DFT results

crystal & theory & remark & density [g/cm³] & mean coordination & mean bond length [Å] & formation energy [eV/atom] \\
\hline
amorphous Co–Hf–Fe–Zr (72 at.% Co, 13 at.% Hf, 8 at.% Fe and 7 at.% Zr) & DFT (r2SCAN) & a learned potential made the glass & 9.761 & 12.465 & 2.644 & -0.047 \\